Calculated properties

We ran r2SCAN on La2MgIr3P4 (space group P-4m2) and found that its E_above_hull is 50 meV atom⁻¹, its cohesive energy per atom is 5.56 eV atom⁻¹, its N(EF) is 0.33 per eV per atom, its γ_bare is 7.8 mJ/(mol K²), its ρ is 9.39 g/cm3 and its E_form (SOC) is -1.108 eV atom⁻¹.

When ScB9N (space group R-3m) is calculated with r2SCAN, the E_above_hull is 0.0 meV atom⁻¹, the cohesive energy per atom is 6.42 eV atom⁻¹, the N(EF) is 0.08 per eV per atom, the γ_bare is 2.2 mJ/(mol K²) and the ρ is 2.99 g/cm3.

We ran r2SCAN on LaPd7 (space group Fm-3m) and found that its E_above_hull is 23 meV atom⁻¹, its cohesive energy per atom is 4.50 eV atom⁻¹, its N(EF) is 0.89 per eV per atom, its γ_bare is 16.80 mJ/(mol K²) and its ρ is 11.06 g/cm3.

We ran r2SCAN on tetragonal Mg4CdIn3 (space group P4/mmm, #123) and found that its E_above_hull is 5 meV atom⁻¹, its cohesive energy per atom is 2.01 eV atom⁻¹, its N(EF) is 0.40 per eV per atom, its γ_bare is 7.52 mJ/(mol K²) and its ρ is 5.15 g/cm3.

When HgSb2 (space group P-3m1) is calculated with r2SCAN+rVV10, the E_above_hull is 41 meV atom⁻¹, the cohesive energy per atom is 2.07 eV atom⁻¹, the N(EF) is 0.32 per eV per atom, the γ_bare is 2.28 mJ/(mol K²), the ρ is 8.61 g/cm3 and the E_form (SOC) is 0.038 eV atom⁻¹.

We ran r2SCAN on tetragonal Pd9AgZn2 (space group P4/mmm, #123) and found that its E_above_hull is 27 meV atom⁻¹, its cohesive energy per atom is 3.79 eV atom⁻¹, its N(EF) is 0.94 per eV per atom, its γ_bare is 26.6 mJ/(mol K²) and its ρ is 11.17 g/cm3.

When rhombohedral KZn2(BO3)Cl2 (space group R32, #155) is calculated with r2SCAN, the crystal density (300 K) is 2.63 g/cm3, the static bulk modulus is 27 GPa, the volumetric elastic modulus at 0 K is 26 GPa, the volumetric elastic modulus at 300 K is 26 GPa, the Cp at 300 K is 174.6 J/(mol K) and the specific heat capacity at 300 K is 0.583 J g⁻¹ K⁻¹.

When UFe4Al8 (space group I4/mmm) is calculated with r2SCAN, the specific heat capacity at 300 K is 0.439 J g⁻¹ K⁻¹ and the electronic part of the specific heat is 5 J/(mol K).

When tetragonal Y3ScPd12 (space group P4/mmm, #123) is calculated with r2SCAN, the E_above_hull is 3 meV atom⁻¹, the cohesive energy per atom is 4.98 eV atom⁻¹, the N(EF) is 0.40 per eV per atom, the γ_bare is 15.2 mJ/(mol K²) and the ρ is 9.81 g/cm3.

We ran r2SCAN on rhombohedral Bi2MgZrO6 (space group R3, #146) and found that its heat capacity at 50 K and constant volume is 43 J/(mol K), its heat capacity at 100 K and constant volume is 94 J/(mol K), its heat capacity at 200 K and constant volume is 169 J/(mol K), its heat capacity at 298 K and constant volume is 204 J/(mol K), its heat capacity at 600 K and constant volume is 236 J/(mol K) and its heat capacity at 1000 K and constant volume is 244 J/(mol K).

When monoclinic Hf2CuGa3 (space group Cm, #8) is calculated with r2SCAN, the E_above_hull is 0.0 meV atom⁻¹, the cohesive energy per atom is 4.68 eV atom⁻¹, the N(EF) is 0.33 per eV per atom, the γ_bare is 4.74 mJ/(mol K²), the ρ is 10.65 g/cm3 and the E_form (SOC) is -0.488 eV atom⁻¹.

When Pd2CuAg2 (space group C2/c) is calculated with r2SCAN, the E_above_hull is 62 meV atom⁻¹, the cohesive energy per atom is 3.60 eV atom⁻¹, the N(EF) is 0.31 per eV per atom, the γ_bare is 3.65 mJ/(mol K²) and the ρ is 10.74 g/cm3.

We ran r2SCAN+rVV10 on cubic La3Pt3Bi4 (space group I-43d, #220) and found that its cohesive energy per atom is 5.15 eV atom⁻¹, its N(EF) is 0.76 per eV per atom, its γ_bare is 18.0 mJ/(mol K²), its ρ is 11.6 g/cm3 and its E_form (SOC) is -0.996 eV atom⁻¹.

When MnIn2Se3S (space group P1) is calculated with r2SCAN+rVV10, the heat capacity at 50 K and constant volume is 64.4 J/(mol K), the heat capacity at 100 K and constant volume is 116.2 J/(mol K), the heat capacity at 200 K and constant volume is 154.0 J/(mol K), the heat capacity at 298 K and constant volume is 164.5 J/(mol K), the heat capacity at 600 K and constant volume is 172.2 J/(mol K) and the heat capacity at 1000 K and constant volume is 173.6 J/(mol K).

We ran PBEsol+DMFT on CoNiP (space group P4/nmm) and found that its electronic specific-heat coefficient γ is 2.316 mJ/(mol K²).

When cubic IrRhIn2(110) surface (space group Fm-3m, #225) (11.3 Å film) is calculated with PBEsol+DMFT, the electronic specific-heat coefficient γ is 4.112 mJ/(mol K²).